At the r²SCAN level, VCrMnGa in F-43m shows an energy above the convex hull of 10 meV atom⁻¹, a crystal binding energy relative to isolated atoms of 3.78 eV per atom, a total DOS at the Fermi energy of 0.15 per eV per atom, a bare linear specific-heat coefficient γ_b of 1.40 mJ/(mol K²) and a mass density of 7.27 g cm⁻³.

At the r²SCAN level, MnIr2Ga8 in C2/m shows an energy above the convex hull of 102 meV atom⁻¹, a crystal binding energy relative to isolated atoms of 3.90 eV per atom, a total DOS at the Fermi energy of 0.24 per eV per atom, a bare linear specific-heat coefficient γ_b of 6.2 mJ/(mol K²), a mass density of 8.47 g cm⁻³ and a ΔH_f (incl. SOC) of -0.240 eV per atom.

At the r²SCAN level, La2Ir3PdSn4 in P-4m2 shows an energy above the convex hull of 14 meV atom⁻¹, a crystal binding energy relative to isolated atoms of 5.36 eV per atom, a total DOS at the Fermi energy of 0.64 per eV per atom, a bare linear specific-heat coefficient γ_b of 15.0 mJ/(mol K²), a mass density of 10.73 g cm⁻³ and a ΔH_f (incl. SOC) of -0.713 eV per atom.

At the r²SCAN level, ordered Mn5Ge1.5Si1.5 in P-62m shows an energy above the convex hull of 13 meV atom⁻¹, a crystal binding energy relative to isolated atoms of 3.89 eV per atom, a total DOS at the Fermi energy of 0.37 per eV per atom, a bare linear specific-heat coefficient γ_b of 6.96 mJ/(mol K²) and a mass density of 6.65 g cm⁻³.

According to r²SCAN, NiPdAuIn in Pmmm has an energy above the convex hull of 51 meV atom⁻¹, a crystal binding energy relative to isolated atoms of 3.90 eV per atom, a total DOS at the Fermi energy of 0.21 per eV per atom, a bare linear specific-heat coefficient γ_b of 1.96 mJ/(mol K²), a mass density of 12.73 g cm⁻³ and a ΔH_f (incl. SOC) of -0.268 eV per atom.

At the r²SCAN level, PaCoAu in Cmcm shows an energy above the convex hull of 32 meV atom⁻¹, a crystal binding energy relative to isolated atoms of 5.22 eV per atom, a total DOS at the Fermi energy of 0.72 per eV per atom, a bare linear specific-heat coefficient γ_b of 5.07 mJ/(mol K²), a mass density of 14.84 g cm⁻³ and a ΔH_f (incl. SOC) of -0.419 eV per atom.

At the r²SCAN level, Ca2MgAg3 in P-3m1 shows an energy above the convex hull of 40 meV atom⁻¹, a crystal binding energy relative to isolated atoms of 2.65 eV per atom, a total DOS at the Fermi energy of 0.51 per eV per atom, a bare linear specific-heat coefficient γ_b of 7.14 mJ/(mol K²) and a mass density of 5.19 g cm⁻³.

At the r2SCAN+U+rVV10 level, Li5MnI8 in Cmmm shows an energy above the convex hull of 36 meV atom⁻¹, a total DOS at the Fermi energy of 0.28 per eV per atom, a bare linear specific-heat coefficient γ_b of 9.4 mJ/(mol K²), a mass density of 4.46 g cm⁻³ and a ΔH_f (incl. SOC) of -1.111 eV per atom.

According to r²SCAN, Cu15Si4 in I-43d has an energy above the convex hull of 2 meV atom⁻¹, a crystal binding energy relative to isolated atoms of 4.14 eV per atom, a total DOS at the Fermi energy of 0.20 per eV per atom, a bare linear specific-heat coefficient γ_b of 8.7 mJ/(mol K²) and a mass density of 7.97 g cm⁻³. Measurements on Cu15Si4 (I-43d) find a density of 7.78 g/cm³ (cubic).

At the r²SCAN level, Ba2Pd4Zn3Ga in P-4m2 shows an energy above the convex hull of 49 meV atom⁻¹, a crystal binding energy relative to isolated atoms of 3.35 eV per atom, a total DOS at the Fermi energy of 0.47 per eV per atom, a bare linear specific-heat coefficient γ_b of 11.0 mJ/(mol K²) and a mass density of 7.63 g cm⁻³.

At the r²SCAN level, Rh2TaIn in P4/mmm shows an energy above the convex hull of 1 meV atom⁻¹, a crystal binding energy relative to isolated atoms of 5.85 eV per atom, a total DOS at the Fermi energy of 0.56 per eV per atom, a bare linear specific-heat coefficient γ_b of 5.32 mJ/(mol K²), a mass density of 12.94 g cm⁻³ and a ΔH_f (incl. SOC) of -0.539 eV per atom.

At the r²SCAN level, NiPt5 in Cmmm shows an energy above the convex hull of 0.0 meV atom⁻¹, a crystal binding energy relative to isolated atoms of 5.58 eV per atom, a total DOS at the Fermi energy of 1.03 per eV per atom, a bare linear specific-heat coefficient γ_b of 14.58 mJ/(mol K²), a mass density of 19.46 g cm⁻³ and a ΔH_f (incl. SOC) of -0.055 eV per atom.

At the r²SCAN level, Y2V3Ge4 in P21/c shows an energy above the convex hull of 0.0 meV atom⁻¹, a crystal binding energy relative to isolated atoms of 4.86 eV per atom, a total DOS at the Fermi energy of 0.38 per eV per atom, a bare linear specific-heat coefficient γ_b of 8.01 mJ/(mol K²) and a mass density of 6.48 g cm⁻³.

At the r²SCAN level, Nb5H4 in I4/m shows an energy above the convex hull of 27 meV atom⁻¹, a crystal binding energy relative to isolated atoms of 4.85 eV per atom, a total DOS at the Fermi energy of 0.20 per eV per atom, a bare linear specific-heat coefficient γ_b of 4.23 mJ/(mol K²) and a mass density of 7.65 g cm⁻³.

According to r²SCAN, CaFeN3 in Cmcm has an energy above the convex hull of 101 meV atom⁻¹, a crystal binding energy relative to isolated atoms of 4.66 eV per atom, a total DOS at the Fermi energy of 0.07 per eV per atom, a bare linear specific-heat coefficient γ_b of 0.80 mJ/(mol K²) and a mass density of 3.60 g cm⁻³.

According to r2SCAN+rVV10, MnTeSe4 in C2/m has an energy above the convex hull of 52 meV atom⁻¹, a crystal binding energy relative to isolated atoms of 3.09 eV per atom, a total DOS at the Fermi energy of 0.23 per eV per atom, a bare linear specific-heat coefficient γ_b of 3.24 mJ/(mol K²), a mass density of 5.64 g cm⁻³ and a ΔH_f (incl. SOC) of -0.292 eV per atom.

At the r²SCAN level, MgTi4GaN2 in P-6m2 shows an energy above the convex hull of 60 meV atom⁻¹, a crystal binding energy relative to isolated atoms of 5.28 eV per atom, a total DOS at the Fermi energy of 0.55 per eV per atom, a bare linear specific-heat coefficient γ_b of 10.32 mJ/(mol K²) and a mass density of 4.74 g cm⁻³.

At the r²SCAN level, Y4Ni3Pt in Pmm2 shows an energy above the convex hull of 5 meV atom⁻¹, a crystal binding energy relative to isolated atoms of 5.13 eV per atom, a total DOS at the Fermi energy of 0.73 per eV per atom, a bare linear specific-heat coefficient γ_b of 13.76 mJ/(mol K²), a mass density of 7.30 g cm⁻³ and a ΔH_f (incl. SOC) of -0.610 eV per atom.

According to r²SCAN, La3Pd7Ge2 in I4/mmm has an energy above the convex hull of 97 meV atom⁻¹, a crystal binding energy relative to isolated atoms of 4.82 eV per atom, a total DOS at the Fermi energy of 0.54 per eV per atom, a bare linear specific-heat coefficient γ_b of 15.2 mJ/(mol K²) and a mass density of 8.95 g cm⁻³.

At the r²SCAN level, AgZn2Al in R3m shows an energy above the convex hull of 44 meV atom⁻¹, a crystal binding energy relative to isolated atoms of 2.34 eV per atom, a total DOS at the Fermi energy of 0.27 per eV per atom, a bare linear specific-heat coefficient γ_b of 2.52 mJ/(mol K²) and a mass density of 7.11 g cm⁻³.

At the r²SCAN level, Sc4Hf3NbN8 in R-3m shows an energy above the convex hull of 38 meV atom⁻¹, a crystal binding energy relative to isolated atoms of 7.01 eV per atom, a total DOS at the Fermi energy of 0.26 per eV per atom, a bare linear specific-heat coefficient γ_b of 9.6 mJ/(mol K²), a mass density of 8.43 g cm⁻³ and a ΔH_f (incl. SOC) of -2.012 eV per atom.

At the r²SCAN level, NbIr2Zn in I4/mmm shows an energy above the convex hull of 0.0 meV atom⁻¹, a crystal binding energy relative to isolated atoms of 6.11 eV per atom, a total DOS at the Fermi energy of 0.31 per eV per atom, a bare linear specific-heat coefficient γ_b of 2.96 mJ/(mol K²), a mass density of 15.17 g cm⁻³ and a ΔH_f (incl. SOC) of -0.557 eV per atom.

At the r²SCAN level, Hf2Nb3Si4 in P21/c shows an energy above the convex hull of 0.0 meV atom⁻¹, a crystal binding energy relative to isolated atoms of 6.50 eV per atom, a total DOS at the Fermi energy of 0.32 per eV per atom, a bare linear specific-heat coefficient γ_b of 6.75 mJ/(mol K²), a mass density of 8.41 g cm⁻³ and a ΔH_f (incl. SOC) of -0.863 eV per atom.

At the r²SCAN level, HfTa2 in P63/mmc shows an energy above the convex hull of 70 meV atom⁻¹, a crystal binding energy relative to isolated atoms of 7.36 eV per atom, a total DOS at the Fermi energy of 1.66 per eV per atom, a bare linear specific-heat coefficient γ_b of 11.76 mJ/(mol K²), a mass density of 15.19 g cm⁻³ and a ΔH_f (incl. SOC) of 0.062 eV per atom.

According to r²SCAN, Ra2CaReO6 in Fm-3m has an energy above the convex hull of 0.0 meV atom⁻¹, a crystal binding energy relative to isolated atoms of 5.68 eV per atom, a total DOS at the Fermi energy of 0.34 per eV per atom, a bare linear specific-heat coefficient γ_b of 8.1 mJ/(mol K²), a mass density of 8.46 g cm⁻³ and a ΔH_f (incl. SOC) of -2.717 eV per atom.

At the r²SCAN level, YRh4In3 in P4/mmm shows an energy above the convex hull of 0.0 meV atom⁻¹, a crystal binding energy relative to isolated atoms of 4.82 eV per atom, a total DOS at the Fermi energy of 0.23 per eV per atom, a bare linear specific-heat coefficient γ_b of 4.40 mJ/(mol K²) and a mass density of 10.21 g cm⁻³.

According to r²SCAN, LaNiRhSn2 in P4/nmm has an energy above the convex hull of 36 meV atom⁻¹, a crystal binding energy relative to isolated atoms of 4.79 eV per atom, a total DOS at the Fermi energy of 0.68 per eV per atom, a bare linear specific-heat coefficient γ_b of 8.00 mJ/(mol K²), a mass density of 8.41 g cm⁻³ and a ΔH_f (incl. SOC) of -0.676 eV per atom.

According to r²SCAN, LaAuGa2Al in Imm2 has an energy above the convex hull of 0.0 meV atom⁻¹, a crystal binding energy relative to isolated atoms of 4.07 eV per atom, a total DOS at the Fermi energy of 0.24 per eV per atom, a bare linear specific-heat coefficient γ_b of 2.85 mJ/(mol K²), a mass density of 8.13 g cm⁻³ and a ΔH_f (incl. SOC) of -0.768 eV per atom.

At the r²SCAN level, TiIrAl in P6_3/mmc shows an energy above the convex hull of 106 meV atom⁻¹, a crystal binding energy relative to isolated atoms of 5.99 eV per atom, a total DOS at the Fermi energy of 0.47 per eV per atom, a bare linear specific-heat coefficient γ_b of 3.33 mJ/(mol K²), a mass density of 9.96 g cm⁻³ and a ΔH_f (incl. SOC) of -0.853 eV per atom.

At the r²SCAN level, Ti4AlSi7 in I-4m2 shows an energy above the convex hull of 0.0 meV atom⁻¹, a crystal binding energy relative to isolated atoms of 5.14 eV per atom, a total DOS at the Fermi energy of 0.27 per eV per atom, a bare linear specific-heat coefficient γ_b of 7.6 mJ/(mol K²) and a mass density of 4.00 g cm⁻³.

According to r²SCAN, TbOsGa3 in Pm-3m (remark: 4f levels left out) has an energy above the convex hull of 8 meV atom⁻¹, a total DOS at the Fermi energy of 0.39 per eV per atom, a bare linear specific-heat coefficient γ_b of 4.60 mJ/(mol K²), a mass density of 10.63 g cm⁻³ and a ΔH_f (incl. SOC) of -0.555 eV per atom.

At the r²SCAN level, CrFeCo2 in P4/mmm shows an energy above the convex hull of 203 meV atom⁻¹, a crystal binding energy relative to isolated atoms of 4.31 eV per atom, a total DOS at the Fermi energy of 0.68 per eV per atom, a bare linear specific-heat coefficient γ_b of 6.40 mJ/(mol K²) and a mass density of 8.21 g cm⁻³.